We ran HSE06 on InScTe in P4/nmm, no. 129 and found that its unit cell volume is 185.6 Å³ and its number of formula units Z is 2.
We ran EDIP (force field) on 4H-SiC and found that its unit cell volume is 83.02 Å³, its number of formula units Z is 4 and its volume per atom is 10.38 Å³.
When wurtzite BP in P6₃mc, no. 186 is calculated with HISS, the unit cell volume (4 atoms) is 45.84 Å³.
We ran r²SCAN+rVV10 on TlHfTe2 in R-3m and found that its unit cell volume (hexagonal axes) is 367.8 Å³ and its number of atoms in the cell is 12.
When delafossite LaCuO₂ is calculated with PBEsol, the unit cell volume (hexagonal axes, Z = 3) is 212.3 Å³.
When C₃H₁₂GaN in R3m, no. 160 is calculated with r²SCAN+D3(BJ), the unit cell volume (hexagonal axes) is 459.5 Å³ and the number of formula units Z is 3.
We ran LDA on CaCN₂ in C2/m, no. 12 and found that its unit cell volume (8 atoms) is 109.6 Å³.
When CaCu₂O₃ in Cmmm, no. 65 is calculated with r²SCAN+U, the unit cell volume (Z = 2) is 142.6 Å³.
When Ca₄YScS₆ in C2/m, no. 12 is calculated with MACE-MPA-0 (machine-learned potential), the unit cell volume (24 atoms) is 524.3 Å³ and the volume per atom is 21.85 Å³.
We ran MACE-MPA-0 (machine-learned potential) on PbAl₂TiO₆ in R32, no. 155 and found that its unit cell volume (hexagonal axes) is 317.5 Å³, its number of atoms in the cell is 30 and its volume per atom is 10.58 Å³.
We ran PBEsol on Ti₂Cu₃ in I4/mmm, no. 139 and found that its unit cell volume (10 atoms) is 133.9 Å³.
We ran SevenNet-0+D3(BJ) (machine-learned potential) on ZrTeHBr in R3m, no. 160 and found that its unit cell volume (hexagonal axes, Z = 3) is 241.1 Å³.
When GeSnSSe in R3m is calculated with LDA, the unit cell volume (hexagonal axes, 12 atoms) is 268.0 Å³ and the volume per atom is 22.34 Å³.
When ordered Hf₀.₅Zr₀.₅O₂ in Cmmm, no. 65 is calculated with PET-MAD-S 1.6 (machine-learned potential), the unit cell volume (12 atoms) is 152.3 Å³ and the volume per atom is 12.70 Å³.
When Cu4Cd3SnBi4 in P-43m is calculated with MACE-MPA-0 (machine-learned potential), the unit cell volume is 285.5 Å³ and the number of atoms in the cell is 12.
We ran HSE06 on Co₃Al₂Ge₂ in Immm, no. 71 and found that its unit cell volume (14 atoms) is 174.8 Å³ and its volume per atom is 12.49 Å³.
We ran MACE-MPA-0+D3(BJ) (machine-learned potential) on orthorhombic BaTiO₃ and found that its unit cell volume is 130.9 Å³, its number of atoms in the cell is 10 and its volume per atom is 13.09 Å³.
When BaRhSi2 in R-3m is calculated with PET-OMAD-S (machine-learned potential), the unit cell volume (hexagonal axes) is 254.5 Å³ and the number of formula units Z is 3.
We ran r²SCAN+rVV10 on K2ZnPo2 in Ibam and found that its unit cell volume (Z = 4) is 743.4 Å³.
When Tl₂CrV₂Se₆ in C2/m, no. 12 is calculated with r²SCAN, the unit cell volume (22 atoms) is 536.8 Å³ and the volume per atom is 24.40 Å³.
When IrPtCu₃Al₅ in P4mm, no. 99 is calculated with MACE-MPA-0 (machine-learned potential), the unit cell volume (10 atoms) is 135.2 Å³.
When Co₃BSn in Pm3̄m, no. 221 is calculated with r²SCAN, the unit cell volume (5 atoms) is 56.22 Å³.
We ran HSE06 on NaCuO in I4/mmm, no. 139 and found that its unit cell volume (24 atoms) is 366.7 Å³.
When cubic BAs in F4̄3m, no. 216 is calculated with PET-OMat-S (machine-learned potential), the unit cell volume is 111.9 Å³, the number of formula units Z is 4 and the volume per atom is 13.98 Å³.